Calculated properties

## CsCuSe3Zr (space group No. 63)
HSE06 + SOC results
thermopower of the undoped material at 600 K assuming DOS-proportional scattering: 646 uV/K
thermopower of the undoped material at 900 K assuming DOS-proportional scattering: 402 uV/K

## AsMg4P2Rb (space group No. 123), +3.6% strain applied along the [100] axis
PBEsol+D3(BJ) results
minimum optical phonon frequency ω_min at the Γ point (imaginary modes negative): 47.43 cm⁻¹

## CaIO6Tl (space group No. 163)
r²SCAN results
mean atomic volume: 14.0 Å^3/atom

## ScSe2 (space group No. 58)
r²SCAN results
mean atomic volume: 24.5 Å^3/atom

## calcite-type BGaO3
HSE results
theoretical smallest direct gap: 6.26 eV
theoretical electronic band gap E_g with SOC included: 6.25 eV

## B2Rh5TiY2 (space group No. 127)
r²SCAN results
mean atomic volume: 14.4 Å^3/atom

## Zr2Ir3In2 (space group R-3m)
r²SCAN results
ρλ figure of merit along the worst transport axis: 25.2 ×10⁻¹⁶ Ω m²

## AlBGa2P4 (space group No. 156), ε_biax = +3% in the (10-10) plane, all other strains zero
DSH results
theoretical minimum direct band gap: 1.291 eV

## SrBe2N2 (space group I4/mcm), Li on Sr's site
r²SCAN with HSE06 band edges results
remark: further charges may be stable
unpaired-spin count for q = 0: 1
unpaired-spin count for q = -1: 0.00

## CInNb3 (space group No. 63)
r²SCAN results
imaginary dielectric function ε_2 (interband only) at 0.5 eV: 50
imaginary dielectric function ε_2 (interband only) at 0.75 eV: 44
imaginary dielectric function ε_2 (interband only) at 1 eV: 36
imaginary dielectric function ε_2 (interband only) at 1.25 eV: 29
imaginary dielectric function ε_2 (interband only) at 1.5 eV: 25
imaginary dielectric function ε_2 (interband only) at 2 eV: 20

## ordered Ba0.5Ca1.5Ge (space group No. 26), at 300 kelvin
r²SCAN results
percentage ratio of third-order to harmonic forces under classical thermal sampling: 18
percent 4-phonon contribution to τ⁻¹ of heat-carrying phonons: 16
coherence contribution to lattice thermal conductivity in percent: 22

## V2C(010) on top of BP(110)
r²SCAN+rVV10 with HSE06 band edges results
remark: this method failed a lab check: a barrier's change between two metals on one substrate
n-type barrier height: 1.52 eV
p-type barrier height: 0.43 eV

## AgO8W2Y (space group No. 12), at 600 kelvin
r²SCAN results
frequency below which phonons contribute 50% of κ_L: 88 cm⁻¹
frequency below which phonons contribute 90% of κ_L: 705 cm⁻¹

## Y5Ru2In (space group I4/mcm)
r²SCAN results
avg. Bader vol. (Y): 19.0 Å³
avg. Bader vol. (Ru): 32.2 Å³
avg. Bader vol. (In): 44.7 Å³

## Ag3Pb2PaSe6 (space group C2/m)
r²SCAN+rVV10 results
mean atomic volume: 24.8 Å^3/atom

## AlFeV6 (space group No. 200)
r²SCAN results
plasma frequency: 2.87 eV
RMS Fermi velocity: 2.63 ×10⁵ m/s
resistivity–mean free path product (ρλ): 16.9 ×10⁻¹⁶ Ω m²
spin polarization of the current: -26 %

## Ga3La7 (space group No. 186)
r²SCAN results
magnetic moment: 0.00 μ_B/atom

## PbB4O7 (space group Pmn21), Ge on B's site, site 4b at 0.12 0.67 0.49, in the growth that favours it most
r²SCAN with HSE06 band edges results
remark: further charges may be stable
E_f(q = 0, E_F = E_VBM): 3.84 eV
E_f(q = -1, E_F = E_VBM): 7.31 eV
E_f(q = -2, E_F = E_VBM): 12.94 eV
E_f(q = -3, E_F = E_VBM): 18.46 eV

## AlBaGaO4 (space group No. 5)
r²SCAN results
maximum squared thickness-shear coupling factor: 6.6 %
largest thin-film piezoelectric coefficient e_31,f: 0.70 C/m²
energy-harvesting figure of merit FOM_max: 4.2 GPa

## Al4Cu2Rh (space group No. 65), ε_biax = +2% in the (001) plane, all other strains zero
GGA-PBEsol results
remark: doubtful
energy relative to the unstrained structure: 11.28 meV atom⁻¹

## Mn5O12Sn (space group No. 12), at 600 kelvin
r²SCAN+U+rVV10 results
ω at 50% κ_ph accumulation (100 nm grains): 169 cm⁻¹
ω at 90% κ_ph accumulation (100 nm grains): 334 cm⁻¹

## La5P12Ru19 (space group No. 189)
r²SCAN results
shortest Ru–P bond length: 2.25 angstrom
shortest La–P bond length: 3.03 angstrom
shortest La–Ru bond length: 3.07 angstrom

## Pt3S3Se5Ti (space group No. 8), point defect S_Se× (site 2 of 5), 24-atom supercell, elemental reference states
HSE06+D3(BJ) results
remark: doubtful: it includes the strain energy of another functional's geometry
formation enthalpy: -0.07 eV

## Br6CeK3 (space group No. 14)
r²SCAN+U results
avg. Bader vol. (K): 23.0 Å³
avg. Bader vol. (Ce): 21.0 Å³
avg. Bader vol. (Br): 46.5 Å³